When a random mixed crystal of CdO0.023Se0.977 (P63mc) is calculated with r2SCAN+rVV10, the V/N is 28.0 A^3/atom.
We ran r²SCAN on yttrium nickel silicide (Y2NiSi3) (P6/mmm) and found that its C_abs/V of a small sphere in water (400–700 nm) is 15 μm²/μm³ and its C_abs/V of a small sphere in water (700–1350 nm) is 5.1 μm²/μm³.
We ran r²SCAN on recoil-free γ-ray resonance absorption by tin-119 in gadolinium tin sulfide (Gd2SnS5) (Pbam) and found that its Sn isomer shift δ (vs. CaSnO3 or SnO2) is 1.22 mm/s, its Mössbauer quadrupole splitting of tin is -0.25 mm/s, its EFG Vzz (Sn) is 2.82 ×10²¹ V/m² and its Sn quadrupolar asymmetry parameter ηQ is 0.74.
We ran r²SCAN on cerium silver arsenide (CeAgAs2) (P4/nmm) and found that its occupied As 4s band center relative to the Fermi level is -10.62 eV, its 4p orbital population per As atom (occupied states) is 3.6 and its occupied As 4p band center relative to the Fermi level is -2.62 eV.
We ran r²SCAN on the Mg-Au-Ga compound Mg4AuGa (P4/mmm) and found that its ε1 at 633 nm is -12 and its dielectric loss factor ε″ at 633 nm wavelength is 8.4.
We ran r2SCAN+U on calcium cobalt oxide (CaCoO3) (P21/m) and found that its splitting between the top valence band and the next same-spin band is 0.00 eV.
When the Sc-Zn-Ga compound Sc6Zn5Ga (Cmmm) is calculated with r²SCAN, the ħω_p is 3.67 eV, the √⟨v_F²⟩ is 3.57 ×10⁵ m/s, the bulk resistivity × electron mean free path is 14.5 ×10⁻¹⁶ Ω m², the minimum plasma energy ħω_p is 3.51 eV, the largest intraband plasma frequency is 3.77 eV and the resistivity × MFP along the best axis is 13.6 ×10⁻¹⁶ Ω m².
We ran r²SCAN on the La-Ni-Ga compound La3NiGa (C2/m) and found that its interband ε2 at 0.5 eV is 84, its interband ε2 at 0.75 eV is 57, its interband ε2 at 1 eV is 40, its interband ε2 at 1.25 eV is 33, its interband ε2 at 1.5 eV is 30 and its interband ε2 at 2 eV is 25.
We ran PET-MAD-S 1.6 (machine-learned potential) on CuAg3Hg2Sn2Te8 (C2) and found that its ΔEf is -0.19 eV per atom.
When CoSi2 on Si(110), with segregated Te is calculated with r2SCAN with HSE06 band edges (remark: this method failed its lab check), the ΦBn is 0.18 eV and the ΦBp is 0.94 eV.
We ran r²SCAN on the V-Pd-Pt compound VPd2Pt9 (P4/mmm) and found that its ħω_p is 4.61 eV, its √⟨v_F²⟩ is 3.06 ×10⁵ m/s, its bulk resistivity × electron mean free path is 7.90 ×10⁻¹⁶ Ω m², its minimum plasma energy ħω_p is 3.67 eV, its largest intraband plasma frequency is 5.02 eV and its resistivity × MFP along the best axis is 6.89 ×10⁻¹⁶ Ω m².
We ran r²SCAN on neutral V_N in calcium niobium nitride (Ca3NbN3) (Cmcm) (at (0.2, 0.62, 0.25), Wyckoff 8g, in the N-rich regime) and found that its formation energy E_f is 3.91 eV.
We ran HSE on V2O3F3 (P1) and found that its calculated lowest direct bandgap is 2.83 eV.
We ran rev-vdW-DF2 on the Rb-Zn compound RbZn5 (P6/mmm) and found that its V/N is 20.9 A^3/atom.
When wolframite-type MnMoO4 is calculated with HSE (remark: not the ground state), the calculated VBM–CBM gap is 1.68 eV.
When CsSbO(OH)4 (P-1) is calculated with r²SCAN, the K/μ is 2.66, the longitudinal wave velocity is 3.16 km/s, the transverse acoustic velocity is 1.58 km/s, the mean sound speed is 1.77 km/s, the Debye temperature (ΘD) is 227 K and the κ_min is 0.65 W/(m·K).
We ran HSE on SrLuScGa2OS6 (P312) and found that its calculated lowest direct bandgap is 3.03 eV.
When Sb4S3SeTe2 (R3m) is calculated with N12-SX, the calculated VBM–CBM gap is 0.33 eV.
When the W-Cr-Ni compound WCrNi6 (Pmm2) (+2% [010] uniaxial strain) is calculated with GGA-PBEsol, the density of states within about 0.4 eV of the Fermi energy is 0.974 states/eV per atom, the largest on-site spin moment is 1.495 μ_B, the total energy per atom referenced to zero strain is 4.369 meV per atom and the uniaxial stress (+ tensile, − compressive) is 5.933 GPa.
We ran HSE06+SOC on the interface of Si0.9375Ge0.03125Sn0.03125 with Ge, pseudomorphic on Ge(110) and found that its electron barrier from Si0.9375Ge0.03125Sn0.03125 into Ge is 0.406 eV, its hole barrier from Si0.9375Ge0.03125Sn0.03125 into Ge is -0.492 eV, its calculated energy gap of Si0.9375Ge0.03125Sn0.03125 is 0.802 eV and its calculated energy gap of Ge is 0.716 eV.
When B1 LiF(100)/trigonal La2O3(0001) is calculated with r2SCAN+rVV10, the work of separation (WoS) is 0.473 J/m2, the closest atomic contact across the interface is 2.01 Å and the interface dipole (ID) is -0.171 eV.
When the Cs-Rb-Au-Bi compound Cs2RbAu3Bi2 (R-3m) is calculated with r2SCAN+rVV10, the electron effective mass for density of states calculations is 0.50 m0, the effective DOS Nc (T = 300 K) is 8.8e+18 per cm³, the splitting between the lowest and second-lowest conduction bands is 0.42 eV, the hole mass is 0.60 m0, the hole DOS mass mdh is 2.5 m0 and the effective density of states in the valence band at 300 K is 1e+20 per cm³.
We ran r²SCAN on the Ca-Mg-Zn-Ga compound Ca2MgZn4Ga3 (P-4m2) and found that its C_abs/V of a small sphere in water (400–700 nm) is 16 μm²/μm³ and its C_abs/V of a small sphere in water (700–1350 nm) is 6.6 μm²/μm³.
When cubic MgAl2O4(100) with a tetragonal BaO2(001) overlayer is calculated with r2SCAN+rVV10 with HSE06 band edges, the hole barrier from BaO2 into MgAl2O4 is 2.43 eV and the electron barrier from MgAl2O4 into BaO2 is -0.980 eV.